Computed values

[DFT (r2SCAN)] Zn2IrSr2 (space group No. 12): first-neighbor distance r(Ir–Zn) = 2.45 Å, first-neighbor distance r(Sr–Zn) = 3.10 Å, first-neighbor distance r(Sr–Ir) = 3.11 Å
[DFT (r2SCAN)] Fe3Mg4Eu4H22 (space group No. 215): first-neighbor distance r(Fe–H) = 1.58 Å, first-neighbor distance r(Mg–H) = 1.86 Å, first-neighbor distance r(Eu–H) = 2.42 Å
[DFT (r2SCAN)] Ni2V4N (space group No. 227): first-neighbor distance r(V–N) = 2.00 Å, first-neighbor distance r(V–Ni) = 2.32 Å
[DFT (r2SCAN)] BiBS3O12 (space group No. 15): first-neighbor distance r(S–O) = 1.43 Å, first-neighbor distance r(B–O) = 1.45 Å, first-neighbor distance r(Bi–O) = 2.35 Å